Simulation summary

Experiment gives Li2HfO3 (Cc) a density of 6.54 g/cm³ (directly measured, not X-ray density). Li2HfO3 (space group C2/c, No. 15) was studied in r2SCAN, where its density equals 6.70 g/cm³, its energy above competing phases equals -23 meV/atom and its cohesive energy equals 6.01 eV/atom.
Within r2SCAN, RbTlSbF5 (space group Cm, No. 8) is found to have an electronic permittivity by r2SCAN of 2.93.
Pd2P3S (space group P-1, No. 2) was studied in r2SCAN, where its theoretical least direct gap equals 0.87 eV.
Fe2CoPdN (space group P4/mmm) (double counting: fixed, kelvin: 600) was studied in PBEsol+DMFT at 600 K with a fixed double counting, where its magnetic ions' share of the states at the poorer edge of the gap by DMFT, taken as 0 if there is no gap or a wide band sets it equals 0.0 %.
Within PBE, Lu2CoAl8 (space group P4/mmm, No. 123) (at 6 GPa) is found to have a density of states within about 0.4 eV of the Fermi level of 0.299 states/eV per atom.
InN (space group F-43m) (+1% biaxial strain in the (111) plane) was studied in PBE, where its energy relative to the unstrained cell equals 2.185 meV/atom and its mean in-plane stress, positive in tension equals 2.466 GPa.
ZrTa8Te (space group P4/nmm) was studied in PBE, where its density equals 13.89 g/cm³, its cohesive energy equals 7.46 eV/atom and its states at Fermi level equals 1.21 per eV per atom.
Within r2SCAN, Al4PAs3 (space group R3m, No. 160) is found to have a formation energy of -0.7 eV/atom.